When Sr$_{3}$MgCoO$_{6}$ in C2/c is calculated with r2SCAN+U, the DOS effective mass m$_{d}$* of the conduction band is 7.2 m0, the 300 K effective density of conduction-band states N$_{C}$ is 4.8e+20 per cm³, the energy offset of the next same-spin conduction band is 0.00 eV, the spin splitting between the conduction band edges is 0.27 eV, the hole mass is 5.0 m0 and the hole density-of-states effective mass is 3.6 m0. When La$_{3}$Pd$_{4}$Sn$_{7}$ in C2/m is calculated with r2SCAN meta-GGA, the density of states at the Fermi level with spin-orbit coupling is 0.49 per eV per atom. When YZr$_{2}$Ga$_{9}$ in P4/mmm is calculated with r2SCAN meta-GGA, the average volume of yttrium atoms by Bader partitioning is 14.7 Å3, the average volume of zirconium atoms by Bader partitioning is 15.1 Å3 and the average volume of gallium atoms by Bader partitioning is 18.6 Å3. When lanthanum replacing mercury in HgRh$_{2}$Se$_{4}$ in Fd-3m is calculated with HSE06 hybrid DFT (remark: further charges may be stable), the (+/0) level relative to the valence band maximum is 0.94 eV and the (+/0) level's depth below the conduction band minimum is 0.01 eV. We ran r2SCAN+rVV10 on Cs2NpS2Cl2 in I4/mmm and found that its modulus of the Np atomic spin moment with SO coupling is 2.73 Bohr magnetons. We ran r2SCAN+D4 on ZnHPTeO$_{6}$ in P2$_{1}$ and found that its calculated density is 4.63 g/cc and its E$_{hull}$ (compound itself excluded from the hull) is 43 meV per atom. We ran r2SCAN meta-GGA on FeGeO in Amm2 and found that its elastic stiffness constant C$_{11}$ is 188 GPa, its elastic stiffness constant C$_{12}$ is 53.7 GPa, its elastic stiffness constant C$_{13}$ is 47.4 GPa, its elastic stiffness constant C$_{22}$ is 149 GPa, its elastic stiffness constant C$_{23}$ is 74.9 GPa and its elastic stiffness constant C$_{33}$ is 148 GPa. When Ge$_{3}$Te$_{2}$Se in Pmmn is calculated with HSE06 + SOC, the Seebeck coefficient S$_{c}$ of the undoped material at 300 K is -426 μV/K.